Simulation summary

With r2SCAN meta-GGA, we obtain for CaTiPt2Ga2 in P-3m1 an energy above the convex hull of 17 meV atom⁻¹, an energy of cohesion of 4.90 eV/atom, a N(EF) of 0.53 per eV per atom, a Sommerfeld parameter γ from the bare DOS at EF of 7.56 mJ/(mol K²), a calculated density of 9.24 g/cm^3 and a formation energy per atom including spin-orbit coupling of -0.923 eV/atom. With r2SCAN meta-GGA, we obtain for Rb6TcF12 in P-1 an energy above the convex hull of 102 meV atom⁻¹, an energy of cohesion of 3.68 eV/atom, a N(EF) of 0.79 per eV per atom, a Sommerfeld parameter γ from the bare DOS at EF of 35.3 mJ/(mol K²) and a calculated density of 3.01 g/cm^3. Calculations on Fe2Ni3Rh in Cmmm with r2SCAN meta-GGA yield an energy above the convex hull of 48 meV atom⁻¹, an energy of cohesion of 4.91 eV/atom, a N(EF) of 0.62 per eV per atom, a Sommerfeld parameter γ from the bare DOS at EF of 8.76 mJ/(mol K²) and a calculated density of 9.26 g/cm^3. Calculations on CaAlSiN3 in P2_1 with r2SCAN meta-GGA yield a Cv(50 K) of 6.6 J/(mol K), a Cv(100 K) of 27.6 J/(mol K), a Cv(200 K) of 67.8 J/(mol K), a Cv(298 K) of 95.4 J/(mol K), a Cv(600 K) of 130.8 J/(mol K) and a Cv(1000 K) of 142.2 J/(mol K).